First-principles data

1. BaAg2MgV2O8 (space group P-3), Ag vacancy: r2SCAN with HSE06 band edges (remark: further charges may be stable) acceptor ionization energy (0/-1) 0.93 eV, Ec − ε(0/-1) 3.49 eV
2. Cd2Rb2Se2S (space group No. 12): r2SCAN+rVV10 Vzz(Rb) 5.54 ×10²¹ V/m², quadrupole asymmetry parameter for rubidium 0.21, unsigned quadrupole coupling constant (QCC) of Rb 17.9 MHz, highest Rb NQR frequency 9.00 MHz, Vzz(Cd) 4.98 ×10²¹ V/m², quadrupole asymmetry parameter for cadmium 0.94